Simulation summary

## monoclinic AgCuC₈P₆ (Cm, #8)
r2SCAN+D3(BJ) results
unit cell volume: 602.2 Å³
number of formula units Z: 2
volume per atom: 18.82 Å³

## MoNi3 (Pmmn)
r2SCAN results
unit-cell volume (8 atoms): 92.24 Å³

## tetragonal Ti₄HfN₅ (I4/m, #87)
PET-OMat-S (machine-learned potential) results
unit-cell volume: 201.9 Å³
number of atoms in the cell: 20

## NaBaAgSnSe4 (I-4)
HSE06 results
volume of the conventional unit cell (Z = 2): 470.3 Å³

## rhombohedral MgHgSe₂ (R3m, #160)
PET-OMat-S (machine-learned potential) results
unit-cell volume (hexagonal axes): 345.6 Å³
number of atoms in the cell: 12
volume per atom: 28.80 Å³

## triclinic NbSn₂Te₆ (P1, #1)
r2SCAN+rVV10 results
cell volume V: 2223 Å³
number of formula units Z: 8

## trigonal Sn₂CuNi₈Bi (P3m1, #156)
r2SCAN+rVV10 results
volume of the conventional unit cell (Z = 1): 155.0 Å³

## monoclinic GaSc₃O₄ (P2₁/c, #14)
r2SCAN results
unit cell volume (64 atoms): 815.4 Å³